First-principles data

## Zr3Ni4Bi2Sb2 (I-42m)
r²SCAN results
remark: without LO-TO splitting
highest Γ-point phonon frequency: 238 1/cm

## cinnabar-type mercury telluride, silver atom occupying a mercury lattice site, growth conditions giving the lowest defect formation energy
r2SCAN+rVV10 with HSE06 band edges results
formation energy in the 0 charge state with the Fermi level at the valence band maximum: 0.51 eV
formation energy in the -1 charge state with the Fermi level at the valence band maximum: 0.52 eV

## Zr2FePdBi2 (I-42d), n-type carriers
r2SCAN + spin-orbit coupling results
remark: The undoped crystal's own electrons and holes change the coefficient by 10 μV/K or more up to 10¹⁸ per cm³ at 600 K and up to 10¹⁹ at 900 K, and the second set's often at heavier doping and lower temperature too. Those values hang on the gap, and on giving electrons and holes the same relaxation time. HSE06 gives these bands a gap of 1.00 eV
maximum power factor divided by relaxation time at 300 K with a Seebeck coefficient magnitude of at least 100 μV/K: 7.3 ×10¹⁰ W/(m K² s)

## Ca3AuGa2 (Cmmm)
r²SCAN results
density of states at the Fermi level with spin-orbit coupling: 0.50 per eV per atom

## hafnia (HfO2) (Pca21), titanium–strontium defect pair (Ti_Hf–Sr_Hf)
r²SCAN results
remark: the host may rearrange around Sr_Hf–Ti_Hf(0)
metastable ε(1-/0) − E_v: 0.67 eV

## VMoP2 (P-3m1)
PBEsol results
formation enthalpy: -0.8 eV/atom

## Y3Pt2Sn4 (C2/m)
r²SCAN results
reflectivity at 450 nm: 45 %
reflectivity at 550 nm: 45 %
reflectivity at 633 nm: 47 %
reflectivity at 650 nm: 47 %

## Zr2PdCu (Amm2)
r²SCAN results
V/N: 18 Å^3/atom